First-principles data

Pb2SnHfS6 in Amm2 was studied in MACE-MPA-0 (machine-learned potential) (remark: doubtful: it relaxed to a cell whose proportions differ from the given one's by over 8%), where its cell volume (Z = 2) equals 535.1 Å³. orthorhombic Sr3SiS4 in Pmmm was studied in r2SCAN, where its unit cell volume (Z = 1) equals 204.6 Å³. Within PBEsol, MgCdTe2 in P-4m2 is found to have a volume of the conventional unit cell (4 atoms) of 134.3 Å³. orthorhombic CsCu2TaSe4 in Ama2 was studied in r2SCAN, where its unit-cell volume equals 905.9 Å³ and its number of formula units Z equals 4. Within r2SCAN+D4, hexagonal CdCN2 in P63/mmc is found to have a volume of the unit cell of 104.4 Å³ and a number of formula units Z of 2. Within r2SCAN, rhombohedral Ba3Ru2O9 in R-3c is found to have a cell volume (hexagonal axes, Z = 6) of 1206 Å³. Within SevenNet-l3i5 (machine-learned potential), monoclinic Ba2Au6Tl5In in Pm is found to have a volume of the conventional unit cell (Z = 1) of 388.8 Å³. trigonal W3MoS7Se in P3m1 was studied in PBE+D3(BJ), where its cell volume V equals 212.2 Å³ and its number of atoms in the cell equals 12.